A platinum substitutional (Pt(Fe)) in gamma-elemental iron (site fraction 1/27) was studied in PET-OMat-S (machine-learned potential), where its ΔE_sub equals -0.24 eV.
Substitutional gold on the magnesium site (Au(Mg)) (site 3 of 3) in barium magnesium tin germanide (Ba₂Mg₄Sn₃Ge) in C222, No. 21 (site fraction 1/12) was studied in SOGGA11 (remark: doubtful: it includes the strain energy of another functional's geometry), where its ΔE_sub equals 0.13 eV.
Within r2SCAN, substitutional tin on the aluminum site (Sn(Al)) (next to 3 Mg and 6 Y) in Mg-Y-Al compound MgYAl in P31m, No. 157 (site fraction 1/9) is found to have a ΔE_sub of -0.93 eV.
Substitutional aluminum on the germanium site (Al(Ge)) in nickel germanide (Ni₅Ge₃) in P6₃/mcm, No. 193 (site fraction 1/12) was studied in SOGGA (remark: doubtful: it includes the strain energy of another functional's geometry), where its ΔE_sub equals -0.45 eV.
Ga substituting for In (site 2 of 3) in In3Al2PSb4 in Cm (1 in 9) was studied in SCAN (remark: doubtful: it includes the strain energy of another functional's geometry), where its ΔE_sub equals 0.01 eV.
Substitutional aluminum on the platinum site (Al(Pt)) in Zr-Pt-Cu compound Zr₄PtCu in P4/mmm, No. 123 (site fraction 1/4) was studied in PBEsol, where its ΔE_sub equals 1.74 eV.
Within r2SCAN+D3(BJ), substitutional beryllium on the selenium site (Be(Se)) (site 3 of 3) in hafnium triselenide in P2₁/m, No. 11 (site fraction 1/24) (remark: doubtful) is found to have a ΔE_sub of 1.88 eV.
Substitutional germanium on the titanium site (Ge(Ti)) in cubic titanium disulphide in Fd3̄m, No. 227 (site fraction 1/16) was studied in vdW-DF2 (remark: doubtful: it includes the strain energy of another functional's geometry), where its ΔE_sub equals 4.64 eV.
Ga substituting for Mg (site 1 of 2) in Mg3Pb5S8 in Amm2 (1 in 6) was studied in PET-OMat-S (machine-learned potential), where its ΔE_sub equals 2.06 eV.
Within r2SCAN+D3(BJ)-ATM, S substituting for O (site 7 of 9) in La2W2O9 in P-1 (1 in 18) is found to have a ΔE_sub of 3.82 eV.
Zr substituting for La in LaYBi in I4/mmm (1 in 10) was studied in r2SCAN+SOC (remark: doubtful: it includes the strain energy of another functional's geometry), where its ΔE_sub equals 0.80 eV.
Substitutional bismuth on the molybdenum site (Bi(Mo)) in Mo1 S2 Te2 W1 in R3m, No. 160 (site fraction 1/4) was studied in LDA (remark: doubtful: it includes the strain energy of another functional's geometry), where its ΔE_sub equals 4.32 eV.
Within r2SCAN, substitutional phosphorus on the sulfur site (P(S)) (site 2 of 3) in ordered PbS₀.₈₇₅Se₀.₁₂₅ in Cmmm, No. 65 (site fraction 1/14) is found to have a ΔE_sub of 1.99 eV.
Substitutional antimony on the tungsten site (Sb(W)) (site 3 of 3) in C2 N3 V2 W3 in P3m1, No. 156 (site fraction 1/12) was studied in r2SCAN+SOC (remark: doubtful: it includes the strain energy of another functional's geometry), where its ΔE_sub equals 6.16 eV.
Within HSE06, Mn substituting for Ni in PtNi3 in P63/mmc (1 in 18) (remark: doubtful: it includes the strain energy of another functional's geometry) is found to have a ΔE_sub of -0.59 eV.
Within HSE06+D3(BJ), substitutional lutetium on the bismuth site (Lu(Bi)) (3-fold site) in laitakarite (Bi₄Se₃) (site fraction 1/16) is found to have a ΔE_sub of -0.88 eV.
Within LDA, substitutional cadmium on the indium site (Cd(In)) in ordered In₀.₅Al₀.₅Sb in R3m, No. 160 (-1% (0001) biaxial strain ({111} of the parent cubic lattice), 1 out of 7 replaced) (remark: doubtful) is found to have a ΔE_sub of 0.50 eV.
Substitutional gold on the copper site (Au(Cu)) in Ir-Cu-Al compound Ir₄CuAl₅ in P4/mmm, No. 123 (site fraction 1/4) was studied in r2SCAN+rVV10, where its ΔE_sub equals 0.20 eV.
Substitutional lead on the magnesium site (Pb(Mg)) in Mg-Y-Au compound MgYAu₂ in P6₃/mmc, No. 194 (site fraction 1/8) was studied in PBEsol, where its ΔE_sub equals 0.73 eV.
Within SCAN+rVV10, Ga substituting for Si in CdSiSb2 in I-42d (1 in 8) (remark: doubtful: it includes the strain energy of another functional's geometry) is found to have a ΔE_sub of -0.38 eV.
Within AM05, substitutional selenium on the vanadium site (Se(V)) in zircon-type scandium orthovanadate in I4₁/amd, No. 141 (site fraction 1/6) (remark: doubtful: it includes the strain energy of another functional's geometry) is found to have a ΔE_sub of 9.06 eV.
Substitutional carbon on the germanium site (C(Ge)) (next to 4 Si) in ordered Sn₀.₂₅Si₀.₂₅Ge₀.₅ in P4̄m2, No. 115 (site fraction 1/16) was studied in r2SCAN, where its ΔE_sub equals 2.16 eV.
Substitutional zirconium on the lanthanum site (Zr(La)) in La-Zn-Ga-Sn compound La₂Zn₄Ga₃Sn in C222, No. 21 (site fraction 1/6) was studied in r2SCAN, where its ΔE_sub equals 2.35 eV.
Substitutional vanadium on the molybdenum site in molybdenum nickel silicide (MoNi₂Si₃) in Pmc2₁, No. 26 (site fraction 1/4) was studied in LDA (remark: doubtful: it includes the strain energy of another functional's geometry), where its ΔE_sub equals 0.15 eV.